First-principles data

- Y3Pd2Ag [#65]: r2SCAN meta-GGA Y 4d orbital occupancy per atom 2.0, occupied Y 4d band centre relative to E_F -2.18 eV, Pd 4d orbital occupancy per atom 9.3, occupied Pd 4d band centre relative to E_F -3.34 eV, Ag 4d orbital occupancy per atom 9.7, occupied Ag 4d band centre relative to E_F -5.41 eV
- YScO2Se [#11]: r2SCAN meta-GGA Se 4p orbital occupancy per atom 4.9, DOS-weighted average of E − E_VBM over occupied Se 4p states -1.54 eV
- CsCuCo2Cl6 [#15]: r2SCAN+U+rVV10 Cs 5p orbital occupancy per atom 6.0, DOS-weighted average of E − E_VBM over occupied Cs 5p states -8.00 eV, Cu 3d orbital occupancy per atom 9.8, DOS-weighted average of E − E_VBM over occupied Cu 3d states -0.73 eV, Co 3d orbital occupancy per atom 7.2, DOS-weighted average of E − E_VBM over occupied Co 3d states -4.69 eV
- Ti7Rh [#71]: r2SCAN meta-GGA Ti 3d orbital occupancy per atom 2.9, occupied Ti 3d band centre relative to E_F -1.33 eV, Rh 4d orbital occupancy per atom 8.3, occupied Rh 4d band centre relative to E_F -3.53 eV